{"formula": "FeCo2RhN", "sg": "No. 123", "xc": "DFT-r2SCAN", "interband part of Im ε(ω) at a photon energy of 0.5 eV": 47, "interband part of Im ε(ω) at a photon energy of 0.75 eV": 37, "interband part of Im ε(ω) at a photon energy of 1 eV": 31, "interband part of Im ε(ω) at a photon energy of 1.25 eV": 30, "interband part of Im ε(ω) at a photon energy of 1.5 eV": 27, "interband part of Im ε(ω) at a photon energy of 2 eV": 21}
{"formula": "Mg2Pd2Sn", "sg": "No. 71", "xc": "DFT-r2SCAN", "interband part of Im ε(ω) at a photon energy of 3 eV": 12, "interband part of Im ε(ω) at a photon energy of 5 eV": 5.4}
{"formula": "Ru5Al4Si", "sg": "No. 123", "xc": "DFT-r2SCAN", "interband part of Im ε(ω) at a photon energy of 0.5 eV": 22, "interband part of Im ε(ω) at a photon energy of 0.75 eV": 6.3, "interband part of Im ε(ω) at a photon energy of 1 eV": 3.3, "interband part of Im ε(ω) at a photon energy of 1.25 eV": 2.3, "interband part of Im ε(ω) at a photon energy of 1.5 eV": 1.6, "interband part of Im ε(ω) at a photon energy of 2 eV": 3.1}
{"formula": "Ba2Au4BiSb3", "sg": "No. 115", "xc": "r2SCAN+rVV10", "interband part of Im ε(ω) at a photon energy of 0.5 eV": 29, "interband part of Im ε(ω) at a photon energy of 0.75 eV": 26, "interband part of Im ε(ω) at a photon energy of 1 eV": 16, "interband part of Im ε(ω) at a photon energy of 1.25 eV": 13, "interband part of Im ε(ω) at a photon energy of 1.5 eV": 15, "interband part of Im ε(ω) at a photon energy of 2 eV": 18}
{"formula": "Ta2Cr3Co", "sg": "No. 166", "xc": "DFT-r2SCAN", "interband part of Im ε(ω) at a photon energy of 3 eV": 21, "interband part of Im ε(ω) at a photon energy of 5 eV": 11}
{"formula": "Sc4Ru2PtSn", "sg": "No. 166", "xc": "DFT-r2SCAN", "interband part of Im ε(ω) at a photon energy of 0.5 eV": 76, "interband part of Im ε(ω) at a photon energy of 0.75 eV": 93, "interband part of Im ε(ω) at a photon energy of 1 eV": 49, "interband part of Im ε(ω) at a photon energy of 1.25 eV": 26, "interband part of Im ε(ω) at a photon energy of 1.5 eV": 16, "interband part of Im ε(ω) at a photon energy of 2 eV": 9.8}
{"formula": "LaScGa4", "sg": "No. 191", "xc": "DFT-r2SCAN", "interband part of Im ε(ω) at a photon energy of 3 eV": 16, "interband part of Im ε(ω) at a photon energy of 5 eV": 8.9}
{"formula": "Ba2CaPt4Sb3", "sg": "No. 115", "xc": "r2SCAN+rVV10", "interband part of Im ε(ω) at a photon energy of 3 eV": 9.7, "interband part of Im ε(ω) at a photon energy of 5 eV": 6.5}